First-principles data

InAl5P4Bi2 (P3m1) was studied in PBEsol, where its lowest Γ-point phonon frequency excluding acoustic modes (imaginary reported as negative) equals 10.97 cm⁻¹.
Within PET-OMAD-S (machine-learned potential), CMo$_{2}$ (P$\bar{3}$m1, trigonal) (+1.5% biaxial strain in the (10-10) plane) is found to have a lowest Γ-point phonon frequency excluding acoustic modes (imaginary reported as negative) of 156.8 cm⁻¹.